First-principles data

WVZr [No. 74] by PET-OMAD-S (machine-learned potential) -> cell volume 204.5 Å³, number of formula units Z 4
Co4YP3 [No. 123] by r²SCAN -> volume of the unit cell 101.9 Å³, number of formula units Z 1, volume per atom 12.74 Å³